## Al1 As4 B1 Ga4 N2 (Cm, #8)
PET-OMat-S (machine-learned potential) results
polycrystalline P-wave velocity: 5.417 km s⁻¹
transverse wave speed cT in a polycrystalline solid: 3.047 km s⁻¹
ΘD (elastic): 386.4 K

## Ir1 S1 Zr3 (Cmcm, #63)
r2SCAN results
single-crystal elastic constant C44: 68.7 GPa
single-crystal elastic constant C55: 73.2 GPa
single-crystal elastic constant C66: 83.3 GPa